Computed values

B2 ZnTi by r²SCAN => conventional cell volume 30.47 Å³, number of atoms in the cell 2, volume per atom 15.23 Å³